Simulation summary

Crystal & Symmetry & Functional & Result \\
\hline
RuGe & Pnma & r²SCAN & volume of the unit cell 117.8 Å³; number of formula units Z 4 \\
CdPtNiPb intermetallic & #216 & N12-SX & volume of the unit cell (Z = 4) 279.4 Å³ \\
Cs₃KSi₄As₄Te₄ & #215 & r²SCAN & volume of the unit cell (16 atoms) 781.6 Å³ \\
Na2PbNiO4 & C2/m & r2SCAN+U & volume of the unit cell 1138 Å³; number of atoms in the cell 96 \\
La₃SbN₂ & #59 & r2SCANh & volume of the unit cell (Z = 2) 294.7 Å³ \\
Sc2UO6 & P42/mnm & r²SCAN & volume of the unit cell 231.5 Å³; number of formula units Z 2; volume per atom 12.86 Å³ \\
NbMoGa₆ intermetallic & #123 & r²SCAN & volume of the unit cell (Z = 1) 122.8 Å³ \\
RuCoPtPd intermetallic & #47 & PET-OMat-S (machine-learned potential) & volume of the unit cell 56.08 Å³; number of formula units Z 1 \\